Within r2SCAN+rVV10, a (001)-oriented surface of BiLa₃AsO (P2₁/m) (O termination above La and, on the other side, Bi termination above La) is found to have a mean surface energy γ of 0.75 J/m^2 and an average of the principal surface stresses (mean of both faces, tension positive) of 0.6 N/m.